Simulation summary

## YFe5P3 (space group Pnma)
r2SCAN results
field gradient Vzz (Y): -1.51 ×10²¹ V/m²
field gradient's asymmetry (Y): 0.46

## Ba2ScTcO6 (space group C2/m)
r2SCAN results
electrons per atom (filled shells, Ba 5p): 5.9
band centre from the Fermi level (filled shells, Ba 5p): -12.22 eV
electrons per atom (filled shells, Sc 3d): 1.3
band centre from the Fermi level (filled shells, Sc 3d): -3.87 eV
electrons per atom (filled shells, Tc 4d): 4.5
band centre from the Fermi level (filled shells, Tc 4d): -4.53 eV

## Sr2GeN2 (space group Cmce)
r2SCAN results
formation energy: -0.81 eV per atom

## LiMnInF6 (space group P4_2nm)
r²SCAN+U results
other spins edge below the valence band top: 2.94 eV
other spins edge above the conduction band bottom: 0.31 eV

## Ba4Ti3O10 (space group Fmm2), K on Ba's site, site 8c at 0 0.2 0.0
r²SCAN with HSE06 band edges results
unpaired electrons (charge +1): 0.00
unpaired electrons (charge 0): 1
unpaired electrons (charge -1): 0.00

## BSH (space group P2_1/m), on the lattice of BSF
HSE06+D3 results
lowest optical phonon at the zone centre (negative if imaginary): 54.53 cm⁻¹

## Sr2MgRh2 (space group Immm)
r2SCAN results
mean Bader charge (Sr): 1.23 e
mean Bader charge (Mg): 1.30 e
mean Bader charge (Rh): -1.88 e

## Ti3C2N (space group Immm)
r2SCAN results
remark: without LO-TO splitting
highest zone-center phonon frequency: 685 cm⁻¹

## SbTeSe (space group C2/m), holes
HSE06 with spin–orbit coupling results
highest power factor over relaxation time (300 K): 29 ×10¹⁰ W/(m K² s)
highest power factor over relaxation time (600 K): 64 ×10¹⁰ W/(m K² s)
highest power factor over relaxation time (900 K): 85 ×10¹⁰ W/(m K² s)

## KSrRhH6 (space group F-43m), +3% biaxial strain in the (110) plane
PBEsol results
lowest optical phonon at the zone centre (negative if imaginary): 104.0 cm⁻¹
mean electronic relative permittivity: 3.663
long-wavelength refractive index (mean over directions): 1.914

## InAs(100) on SrCuAs(10-10)
r²SCAN+rVV10 with HSE06 band edges results
valence offset (film less substrate): -0.72 eV
conduction offset (film less substrate): -0.95 eV

## PtAgSn2 (space group P-3m1)
r2SCAN results
states at the Fermi level per eV per atom of its element (Pt 5d): 0.23
states at the Fermi level per eV per atom of its element (Ag 4d): 0.072
states at the Fermi level per eV per atom of its element (Sn 5s): 0.076
states at the Fermi level per eV per atom of its element (Sn 5p): 0.43

## Sc11Ir4Ga9 (space group Cmmm)
r2SCAN results
formation energy: -0.80 eV per atom

## EuAl2Ge2 (space group P-3m1)
r2SCAN results
reflectance (450 nm): 48 %
reflectance (550 nm): 41 %
reflectance (633 nm): 41 %
reflectance (650 nm): 41 %

## Zr2IrGe (space group P2_1/m)
r2SCAN results
absorption of a small sphere in water (400 to 700 nm): 14 μm²/μm³
absorption of a small sphere in water (700 to 1350 nm): 5.6 μm²/μm³

## CH7N7O4 (space group P-1)
r²SCAN+rVV10 results
hydrostatic bulk modulus: 16.2 GPa

## langasite-type Ca3Al3NbSi2O14, Li substituting for Ca
DD-RSH-CAM results
transition level above valence band (0/-1): 2.62 eV
transition level below conduction band (0/-1): 5.05 eV

## CdGeTeO6 (space group P312)
PBEsol results
elastic constant C33: 146.0 GPa
elastic constant C44: 39.07 GPa
Poisson's ratio (Hill average): 0.313
longitudinal speed of sound in a polycrystal: 5.735 km/s
transverse speed of sound in a polycrystal: 2.992 km/s
elastic Debye temperature: 434.8 K

## RbTlTeSe4 (space group Cm), on the lattice of KTlTeSe4
r2SCAN results
remark: doubtful
static dielectric constant: 26.4

## amorphous Sb40Ge24Se36
r²SCAN+rVV10 results
remark: a learned potential made the glass; this method failed its lab check; its conductivities tend to be low
Allen-Feldman thermal conductivity at 300 K: 0.156 W/(m K)
thermal diffusivity at 300 K: 0.116 mm²/s

## Cd2TeSe (space group P-4m2), Bi on Se's site
the study of a defect (r²SCAN+rVV10, against HSE06's band edges) results
defect's formation energy in mid-gap, under the growth that favours it: 1.04 eV

## HfNb6Mo2 (space group C2/m)
r²SCAN+DMFT at 600 K with a fixed double counting results
magnetic ions' share of the states at the poorer edge of the gap by DMFT, taken as 0 if there is no gap or a wide band sets it: 0.00 %

## Mg4P6N12S (space group I-43m), (110) surface, ending in half a plane of P over 2 N
r2SCAN results
filled surface states above valence top: 1.59 eV
empty surface states below conduction bottom: 2.23 eV
tensile surface stress averaged over directions: 0.2 N/m

## half-Heusler ErPtBi
r2SCAN results
formation energy: -1.18 eV per atom